* PmPo (Fm-3m): r2SCAN+rVV10 elastic tensor component C11 153 GPa, elastic tensor component C12 11.7 GPa, elastic tensor component C44 3.5 GPa
* Pnma SrGd2O4(100) on R-3m Al4C3(0001): r2SCAN+rVV10 work of interfacial separation 1.01 J m⁻², minimum distance across the interface d_min 1.85 Å, interface dipole -1.38 eV
* Y-Sc-Ni compound YSc3Ni2 (Pmc2_1): r2SCAN Re(ε) at 633 nm -1.2, ε_2 at 633 nm 18
* lanthanum uranium oxide La6UO12 (R-3): HSE06 theoretical minimum vertical gap between the valence and conduction bands 3.76 eV, theoretical band-gap energy (incl. SOC) 3.61 eV, theoretical SOC-corrected minimum direct gap 3.63 eV
* Cu2CdSnSe3Te (Cm), under biaxial strain of -1% in the (010) plane: HSE06 volume 25.9 A^3/atom
* ordered Mg0.75Cd0.25O (Pmmm): r2SCAN shortest Mg–O distance 2.06 Å, shortest Cd–O distance 2.19 Å
* BaZnTe2O7 (Ama2), calculated at 600 K: r2SCAN median heat-carrier speed in the most thermally conductive direction 2.1 km/s, κ-weighted median phonon lifetime for transport along the most conductive direction 2.8 ps
* CoNi (I41/amd): r2SCAN net spin moment 1.27 μB/atom; vs experiment: CoNi (Fm-3m): saturation moment per atom 1.2 μB (extrapolated to 0 K and infinite field, magnetic induction)
* Zr-Mo compound ZrMo5 (C2/m): r2SCAN ħω_p 6.40 eV, square root of the mean-square Fermi velocity 7.24 ×10⁵ m/s, electrical resistivity times electron MFP 9.36 ×10⁻¹⁶ Ω m², lowest Drude plasma frequency 5.58 eV, ω_p,max 6.87 eV, ρλ along the most favorable axis 8.32 ×10⁻¹⁶ Ω m²
* Li2MoBr6 (R-3): r2SCAN+U+rVV10 on-site magnetic moment m_Mo 1.65 μ_B
* ordered ZnSiP1.5Sb0.5 (C2): HSEsol theoretical lowest direct bandgap 1.457 eV, harmonic mean of the directional hole effective masses 0.241 mₑ
* Rb2Ba3Cu2Sb2S10 (C2/m): r2SCAN+rVV10 phonon free energy F_ph(50 K) 28 meV/atom, phonon free energy F_ph(100 K) 22 meV/atom, phonon free energy F_ph(200 K) -1 meV/atom, phonon free energy F_ph(298 K) -36 meV/atom, phonon free energy F_ph(600 K) -184 meV/atom, phonon free energy F_ph(1000 K) -440 meV/atom
* V-Ni-Pd compound VNiPd2 (I4/mmm): r2SCAN + spin-orbit coupling orbital magnetic moment of vanadium with spins along [1 −1 0] -0.007 μ_B, orbital magnetic moment of nickel with spins along [1 −1 0] 0.039 μ_B
* copper silver nickel oxide Cu2AgNi3O6 (C2/m): PBEsol+DMFT largest long-lived d-shell local moment in the paramagnetic state 1.829 μ_B, maximum equal-time d-shell moment 1.884 μ_B
* zinc oxide ZnO (P6_3mc), vanadium-for-Zn substitution, growth environment in which the defect forms most readily, lattice site 2b (1/3, 2/3, 0.83): r2SCAN with HSE06 band edges (remark: further charges may be stable) formation energy in the +2 charge state with the Fermi level at the valence band maximum -3.29 eV, formation energy in the +1 charge state with the Fermi level at the valence band maximum -1.71 eV
* Ti2PSn (P6_3/mmc): r2SCAN density of states within about 0.2 eV of the Fermi energy 0.811 states/eV per atom
* Cu2CdGeTe2Se2 (C2): r2SCAN+rVV10 hole effective mass at 21° from the c* axis 0.26 mₑ, m*_h,b 0.53 mₑ, hole effective mass m_h* at 21° from [100] 1.6 mₑ
* europium hafnium sulfide EuHfS3 (Pnma), calculated at 300 K: r2SCAN median free path of the heat carriers 24 nm, median group velocity of heat-carrying phonons 2.1 km/s, median lifetime of the phonons responsible for heat conduction 13 ps
* Ba2CoF6 (P-1), at 300 K: r2SCAN+U median free path of the heat carriers 7.2 nm, median group velocity of heat-carrying phonons 2.1 km/s, median lifetime of the phonons responsible for heat conduction 3.6 ps
* francium ytterbium sulfide FrYbS2 (R-3m): r2SCAN+rVV10 Yb 5d orbital occupancy per atom 1.9, Yb 4f orbital occupancy per atom 13.2, E_F-referenced center of mass of the occupied Yb 4f partial DOS -1.74 eV, S 3p orbital occupancy per atom 4.9, E_F-referenced center of mass of the occupied S 3p partial DOS -1.66 eV
* KCuMnCl6 (C2): r2SCAN+U+rVV10 V_zz(K) -1.35 ×10²¹ V/m², η_Q(K) 0.15, K quadrupolar coupling constant C_Q (absolute value) 1.97 MHz, maximum potassium nuclear quadrupole resonance (NQR) frequency 0.987 MHz, V_zz(Cu) -15.3 ×10²¹ V/m², η_Q(Cu) 0.02
* rubidium gold antimonide Rb2AuSb (Cmcm): r2SCAN+rVV10 shifted to the HSE06 gap refractive index at 589 nm for light polarized along a 2.87, refractive index at 589 nm for light polarized along b 3.81, index of refraction for c-polarized light (589 nm) 3.63
* titanium gallium silicide Ti5GaSi2 (I4/mcm): r2SCAN Ti 3d orbital occupancy per atom 2.9, E_F-referenced center of mass of the occupied Ti 3d partial DOS -1.35 eV, Ga 4s orbital occupancy per atom 1.2, E_F-referenced center of mass of the occupied Ga 4s partial DOS -6.66 eV, Ga 4p orbital occupancy per atom 2.7, E_F-referenced center of mass of the occupied Ga 4p partial DOS -2.09 eV
* Ba4Ru3PoO12 (C2/m): r2SCAN V_zz(Po) -5.42 ×10²¹ V/m², η_Q(Po) 0.30
* HgS (P63/m), holes: HSE06 + spin-orbit coupling thermoelectric power at 900 K and a carrier density of 1e+18 cm⁻³ 330 μV K⁻¹, thermoelectric power at 900 K and a carrier density of 1e+19 cm⁻³ 365 μV K⁻¹, thermoelectric power at 900 K and a carrier density of 1e+20 cm⁻³ 182 μV K⁻¹, thermoelectric power at 900 K and a carrier density of 1e+21 cm⁻³ 48 μV K⁻¹
* delta-AuSn, +0.5% [0001] uniaxial strain: GAM (remark: without LO-TO splitting) highest phonon wavenumber at q = 0 (without LO–TO splitting) 120 1/cm
* Ti-Li-Zn-Sn compound Ti6Li2ZnSn3 (C2/m): r2SCAN formation energy from the elements -0.23 eV per atom
* Sr-Ca-Pd compound Sr2CaPd (Cmcm): r2SCAN electronic DOS at the Fermi energy 0.51 per eV per atom
* Sr-Ir-Pd compound Sr6IrPd (C2/m): r2SCAN+rVV10 (remark: metallic, and in good metals electrons carry most of the heat) bulk-to-shear modulus ratio 1.63, P-wave velocity V_P 2.85 km/s, shear-wave speed c_s 1.66 km/s, Debye sound velocity v_D 1.84 km/s, Θ_D 158 K, κ_L,min 0.29 W/mK
* TiP2S6 (Fdd2), calculated at 300 K: r2SCAN lattice thermal conductivity κ_L in the a direction 1.4 W/mK, κ_L along b 3.1 W/mK, lattice thermal conductivity along [001] 3.6 W/mK
* Pb3Ga2Cl8 (C2/m): r2SCAN+rVV10 volume 31.6 A^3/atom
* magnesium iridium indium boride Mg2Ir5InB2 (P4/mbm), 193Ir Mössbauer spectrum: r2SCAN average Mössbauer isomer shift (IS) referenced to iridium metal -0.62 mm/s